## calcite-type iron(II) carbonate
PBEsol results
remark: not the ground state
volume of the unit cell (hexagonal axes, Z = 6): 283.1 Å³
volume per atom: 9.438 Å³